Formula & Space group & Functional & Result \\
\hline
Bi$_4$CaO$_9$ & P2/c, No. 13 & r²SCAN & mean phonon frequency (Ca) 205 cm-1; mean phonon frequency (Bi) 124 cm-1; mean phonon frequency (O) 369 cm-1 \\
CaSn(BO3)2 & R-3 & r²SCAN & mean phonon frequency (Ca) 214 cm-1; mean phonon frequency (Sn) 210 cm-1; mean phonon frequency (B) 903 cm-1; mean phonon frequency (O) 514 cm-1 \\
Al$_5$O$_9$B & Cmc2$_1$, No. 36 & r²SCAN & mean phonon frequency (Al) 456 cm-1; mean phonon frequency (B) 928 cm-1; mean phonon frequency (O) 540 cm-1 \\
Ba2CoTeO6 & Fm-3m & r2SCAN+U & mean phonon frequency (Ba) 116 cm-1; mean phonon frequency (Co) 182 cm-1; mean phonon frequency (Te) 259 cm-1; mean phonon frequency (O) 391 cm-1 \\
Zr$_3$Ca$_5$F$_{22}$ & P2$_1$2$_1$2, No. 18 & r²SCAN & mean phonon frequency (Ca) 210 cm-1; mean phonon frequency (Zr) 254 cm-1; mean phonon frequency (F) 300 cm-1 \\
double perovskite MoZnBa$_2$O$_6$ & - & r²SCAN & mean phonon frequency (Ba) 108 cm-1; mean phonon frequency (Zn) 153 cm-1; mean phonon frequency (Mo) 270 cm-1; mean phonon frequency (O) 388 cm-1 \\
Al$_2$O$_3$ (alumina) & Pbca, No. 61 & r²SCAN & mean phonon frequency (Al) 430 cm-1; mean phonon frequency (O) 543 cm-1 \\
DySI & Pmmn, No. 59 & r2SCAN+rVV10 & mean phonon frequency (Dy) 107 cm-1; mean phonon frequency (S) 241 cm-1; mean phonon frequency (I) 76 cm-1 \\
Ca$_3$F$_7$ & C2/m, No. 12 & r²SCAN & mean phonon frequency (Ca) 210 cm-1; mean phonon frequency (F) 254 cm-1 \\
BiBa$_2$SbO$_6$ & C2/m, No. 12 & r²SCAN & mean phonon frequency (Ba) 95 cm-1; mean phonon frequency (Bi) 111 cm-1; mean phonon frequency (Sb) 238 cm-1; mean phonon frequency (O) 340 cm-1 \\
Hf2ZrGeO8 & I-42m & r²SCAN & mean phonon frequency (Hf) 156 cm-1; mean phonon frequency (Zr) 229 cm-1; mean phonon frequency (Ge) 295 cm-1; mean phonon frequency (O) 478 cm-1 \\
G-phase Co$_{16}$Sc$_6$Si$_7$ & - & r²SCAN & mean phonon frequency (Sc) 213 cm-1; mean phonon frequency (Co) 218 cm-1; mean phonon frequency (Si) 312 cm-1 \\